## Rb2AgCl4 [P4/mmm]
r2SCAN+rVV10 results
cell volume V: 226.3 Å³
number of formula units Z: 1

## GaRuMn2 [P4/mmm]
WC results
remark: not the ground state
conventional cell volume (4 atoms): 50.78 Å³
volume per atom: 12.69 Å³

## AgIr2Mg3 [P4/mmm]
SevenNet-0 (machine-learned potential) results
unit cell volume: 97.38 Å³
number of formula units Z: 1
volume per atom: 16.23 Å³

## BeNa2B2O5 [C2]
r2SCAN results
unit-cell volume: 231.8 Å³
number of atoms in the cell: 20

## TbMnO3 [Pnma]
vdW-DF-cx results
volume of the unit cell (20 atoms): 223.0 Å³

## PbSnBe2PAs3 [P1]
r2SCAN results
conventional cell volume: 177.2 Å³
number of formula units Z: 1

## CuPd32Fe31 [I4/mmm]
r2SCAN results
volume of the conventional unit cell (Z = 2): 1754 Å³

## Sr2Au4Zn3In [P-4m2]
r2SCAN results
unit-cell volume: 221.8 Å³
number of atoms in the cell: 10

## Al2Ga5P3Sb4 [R3m]
r2SCAN results
cell volume (hexagonal axes): 1056 Å³
number of formula units Z: 3

## VLiCl3 [P-31m]
r2SCAN+U results
unit-cell volume (Z = 2): 203.2 Å³

## Ga5NP4 [I-4]
r2SCAN results
unit cell volume (20 atoms): 362.0 Å³

## SnCdSeTe [R3m]
LDA results
unit cell volume (hexagonal axes): 398.1 Å³
number of atoms in the cell: 12

## TiCu3CsSe4 [P2]
r2SCAN+rVV10 results
unit cell volume: 238.7 Å³
number of atoms in the cell: 9

## Ga2Mn2La [I4/mmm]
MACE-MPA-0 (machine-learned potential) results
remark: not the ground state
unit cell volume: 198.4 Å³
number of formula units Z: 2

## scheelite-type RuKO4
PBEsol results
volume of the unit cell: 398.4 Å³
number of formula units Z: 4

## Cu2TiY [P4/mmm]
HSE12s results
remark: doubtful
cell volume (Z = 1): 72.86 Å³
volume per atom: 18.22 Å³

## LuHAt2 [P63/mmc]
r2SCAN+D3(BJ) results
conventional cell volume (Z = 2): 218.8 Å³

## SnS2 [Fd-3m]
r2SCAN results
cell volume V: 1138 Å³
number of formula units Z: 16

## V2RuTa2N5 [P3m1]
r2SCAN results
volume of the conventional unit cell: 98.33 Å³
number of formula units Z: 1

## GaAlAs2 [P21/m]
r2SCAN-L results
volume of the conventional unit cell: 188.1 Å³
number of formula units Z: 2

## ZnGaHf [Imma]
LDA results
unit cell volume (12 atoms): 185.5 Å³

## MoTeSe [R3m]
optB88-vdW results
volume of the unit cell (hexagonal axes): 218.8 Å³
number of formula units Z: 3

## ZrTiSn [P4/nmm]
r2SCAN results
unit cell volume (6 atoms): 125.8 Å³

## Ca2YGa3HfSi2O14 [C2]
HSE06 results
cell volume (Z = 2): 572.2 Å³
volume per atom: 12.44 Å³

## CuAgRh [P3m1]
PET-OMat-S (machine-learned potential) results
unit-cell volume (3 atoms): 43.74 Å³

## SrKI3 [Cmcm]
PET-OMat-S (machine-learned potential) results
volume of the conventional unit cell (20 atoms): 916.1 Å³

## Ni3Ag [Pm-3m]
PBEsol results
unit cell volume: 47.70 Å³
number of formula units Z: 1

## ZnRh5W4 [P4/mmm]
SevenNet-l3i5 (machine-learned potential) results
cell volume: 149.9 Å³
number of atoms in the cell: 10

## Cd5ZnO6 [P-4m2]
r2SCAN+D3(BJ) results
unit-cell volume: 225.5 Å³
number of formula units Z: 1

## ScRbGeBr3Cl3 [P1]
r2SCAN results
unit cell volume: 304.4 Å³
number of atoms in the cell: 9

## Be2OsHf [Fm-3m]
r2SCAN results
unit-cell volume (16 atoms): 200.8 Å³

## SrB6 [Pm-3m]
rev-vdW-DF2 results
cell volume V (Z = 1): 73.15 Å³